Simulation summary

We ran r2SCAN on the (100) surface of HfFe4Al8 in I4/mmm (ending in HfAl4 over Al) and found that its vacuum work function is 4.48 eV. When a self-trapped electron polaron in monoclinic C₆H₅Cu₂N₅ in P2₁/c is calculated with r2SCAN+rVV10, the self-trapping energy EST is 0.24 eV, the depth of the level below the bottom of the conduction band is 0.50 eV, the lattice deformation energy is 0.26 eV and the hopping energy barrier E_hop is 0.06 eV.